* Ba3Ta2Se9 (space group P21/c): HSE06+D3 ΔEf -1.48 eV atom⁻¹
* Ca2Sb2S5 (space group P21/c), F incorporated on the S sublattice (F_S), atomic position 4e: 0.5, 0.01, 0.65: r²SCAN+rVV10 with HSE06 band edges transition level (+1/-1) above Ev 1.11 eV, transition level (+1/-1) below Ec 1.03 eV
* LaAsS (space group Pnma), hole carriers: HSE06+SOC Seebeck coefficient (1e+18 cm⁻³ doping, 900 K) -24 uV/K, Seebeck coefficient (1e+19 cm⁻³ doping, 900 K) 20 uV/K, Seebeck coefficient (1e+20 cm⁻³ doping, 900 K) 92 uV/K
* LaCuTa2O7Cl (space group P4/mmm): r²SCAN+U Cu spin moment magnitude (with SOC) 0.67 μ_B
* SnSTe (space group R-3m): rVV10 frequency of the lowest Γ-point optical mode (negative values denote imaginary frequencies) 29.32 1/cm
* Na2AgPuI6 (space group R3): r²SCAN+U mean Bader atomic volume of sodium 10.4 Å3, mean Bader atomic volume of silver 22.0 Å3, mean Bader atomic volume of plutonium 23.1 Å3, mean Bader atomic volume of iodine 52.1 Å3
* Mo4AlPt3 (space group Amm2): PET-OMat-S (machine-learned potential) Hill-averaged shear modulus GH 92.34 GPa, VRH-averaged elastic modulus E 244.8 GPa, ν_VRH 0.326, polycrystalline longitudinal sound velocity 5.150 km/s, S-wave velocity of the polycrystalline material 2.619 km/s, θD from elastic constants 351.5 K
* NbRu3Ga2 (space group P4/mmm): r2SCAN meta-GGA interband ε2 averaged over 800–2500 nm 14